DFT results

According to DFT-r2SCAN, Fe$_3$Cr$_3$SiAs$_2$ (P-62m, no. 189) has a worst-axis ρ$_{0λ}$ of 32.7 ×10⁻¹⁶ Ω m².
At the r2SCAN+U level, Al$_3$FeZn$_2$O$_8$ (R-3m, no. 166) (calculated at 300 K) shows a frequency at which the normalised accumulated lattice thermal conductivity reaches 50% of 90 cm⁻¹ and a frequency at which the normalised accumulated lattice thermal conductivity reaches 90% of 256 cm⁻¹.
According to DFT-HSE06, Al$_4$CuTi (I4/mmm, no. 139) has a density of states within about 0.2 eV of the Fermi energy of 0.706 states/eV per atom.
At the r2SCAN+U level, MoVCrO$_7$ (P-1, no. 2) shows a largest spin magnetic moment in an atom-centered sphere of 2.34 μB.
At the DFT-r2SCAN level, HfTi2NiPd3As4 (Pm) (remark: metallic, and in good metals electrons carry most of the heat) shows a B/G of 2.41, a longitudinal wave speed c$_L$ of 5.02 km s⁻¹, a S-wave velocity V$_S$ of 2.60 km s⁻¹, a Debye sound velocity v$_D$ of 2.91 km s⁻¹, a Debye temperature of 340 K and a minimum phonon thermal conductivity of 0.88 W/(m·K).
According to r2SCAN shifted to the HSE06 gap + spin-orbit coupling, Pb(N3)Br (Pnma) has a photon energy at which the direct absorption coefficient reaches 1 μm⁻¹ of 3.33 eV, a calculated onset energy in excess of the band gap E$_g$ of 0.35 eV, a photon energy at which the direct absorption coefficient reaches 10 μm⁻¹ of 3.38 eV, a direct absorption coefficient at 589 nm of 0.00 per μm and an ideal solar cell efficiency η (thickness L = 0.5 μm, direct absorption) of 1.9 %.
At the r2SCAN+U level, VO$_2$ (Imm2, no. 44) shows an electron effective mass of 4.60 m_0.
According to r2SCAN+rVV10, monolayer α-In2Se3 (octahedral In down) on NbS2 has an unrelaxed interfacial cleavage energy of 0.261 J m-2, a sheet-to-surface distance of 3.274 Å, a work function Φ of the contact of 6.300 eV and a vacuum level shift on adding the 2D layer of -1.540 eV.
According to DFT-r2SCAN, RuVNb$_4$ (P4/mmm, no. 123) has a magnetic moment of 0.00 Bohr magnetons per atom.
According to DFT-r2SCAN, Ti2TaGe2 (P4/mbm) has a bulk modulus B$_0$ of 163 GPa.
According to DFT-r2SCAN, Ga$_2$CaSrSi$_2$ (P6$_3$/mmc, no. 194) has an absolute value of eQV_zz/h at the calcium nucleus of 1.23 MHz, a Ca NQR frequency ν$_{NQR}$ (highest line) of 0.263 MHz, an EFG V$_{zz}$ (Ga) of 3.57 ×10²¹ V/m², an EFG asymmetry (Ga) of 0.00, an absolute value of eQV_zz/h at the gallium nucleus of 14.8 MHz and a Ga NQR frequency ν$_{NQR}$ (highest line) of 7.39 MHz.
At the DFT-r2SCAN level, the (112) surface of Mn$_5$SiB$_2$ (I4/mcm, no. 140) shows a surface energy σ of 2.24 J m-2.
At the DFT-r2SCAN level, Sr2HfIrO6 (Fm-3m) shows a mean Bader charge on strontium atoms of 1.64 e, a mean Bader charge on hafnium atoms of 2.63 e, a mean Bader charge on iridium atoms of 1.82 e and a mean Bader charge on oxygen atoms of -1.29 e.
According to r2SCAN+U, PbNp(PO4)2 (R-3) has a Np 5f PDOS per atom integrated over occupied states of 3.7, a neptunium 5f band centre (filled states only, valence band top at zero) of -0.73 eV, a P 3p PDOS per atom integrated over occupied states of 1.0, a phosphorus 3p band centre (filled states only, valence band top at zero) of -5.44 eV, an O 2p PDOS per atom integrated over occupied states of 4.9 and an oxygen 2p band centre (filled states only, valence band top at zero) of -3.12 eV.
According to r2SCAN+rVV10 with HSE06 band edges, a film of Sc$_5$Si$_3$(0001) [P6$_3$/mcm] on ThO$_2$(111) [Fm-3m] (remark: this method failed a lab check: a barrier's change between two metals on one substrate) has an n-type SBH of 1.75 eV and a p-type SBH of 4.29 eV.
According to DFT-PBEsol, Mn3Sn2Se2 (R-3m) has a density of states within about 0.2 eV of the Fermi energy of 0.486 states/eV per atom, a spin polarisation near the Fermi level of -12.75 %, a largest atomic spin magnetic moment of 1.847 μB, a magneto-crystalline anisotropy energy per atom (positive values indicate an easy axis) of 0.092 meV atom⁻¹, a MAE per unit volume (positive for easy-axis anisotropy) of 0.869 MJ/m³ and a μ$_{orb}$ of the most magnetic element of 0.034 μB.